Calculated properties

CrSbS2 in R-3m
functional: r2SCAN
worst-axis ρ_0λ: 422 ×10⁻¹⁶ Ω m²

AuZr2C in Cmcm
functional: r2SCAN
worst-axis ρ_0λ: 23.9 ×10⁻¹⁶ Ω m²

SnPd7Sb2As2 in I4/mmm
functional: r2SCAN
worst-axis ρ_0λ: 200 ×10⁻¹⁶ Ω m²

TiZrSc in P-6m2
functional: r2SCAN
worst-axis ρ_0λ: 18.5 ×10⁻¹⁶ Ω m²
degree of spin polarization of the current: -44 %

Zn10YCa in Pmmm
functional: r2SCAN
worst-axis ρ_0λ: 19.3 ×10⁻¹⁶ Ω m²

MoW2Ti3B4 in Amm2
functional: r2SCAN
worst-axis ρ_0λ: 24.0 ×10⁻¹⁶ Ω m²

Zr3Ni5 in P4/mmm
functional: r2SCAN
worst-axis ρ_0λ: 24.8 ×10⁻¹⁶ Ω m²

La6CoBi2 in Amm2
functional: r²SCAN+rVV10
worst-axis ρ_0λ: 69.9 ×10⁻¹⁶ Ω m²
degree of spin polarization of the current: 37 %

Zn2Sr in Imma
functional: r2SCAN
worst-axis ρ_0λ: 20.6 ×10⁻¹⁶ Ω m²

Rh6BaGe3Si in P-6m2
functional: r2SCAN
worst-axis ρ_0λ: 23.8 ×10⁻¹⁶ Ω m²

ZnSbF6 in R-3
functional: r2SCAN
worst-axis ρ_0λ: 37.3 ×10⁻¹⁶ Ω m²

Ga2PdEr in Cmcm
functional: r2SCAN
worst-axis ρ_0λ: 17.0 ×10⁻¹⁶ Ω m²

Ca8Al2Ge in Immm
functional: r2SCAN
worst-axis ρ_0λ: 91.3 ×10⁻¹⁶ Ω m²
degree of spin polarization of the current: 18 %

In3AgPd2Y2La in Amm2
functional: r2SCAN
worst-axis ρ_0λ: 36.7 ×10⁻¹⁶ Ω m²

CuAgAs2Se4 in Fmm2
functional: r²SCAN+rVV10
worst-axis ρ_0λ: 146 ×10⁻¹⁶ Ω m²

Ga2NiCa3 in Pnma
functional: r2SCAN
worst-axis ρ_0λ: 50.7 ×10⁻¹⁶ Ω m²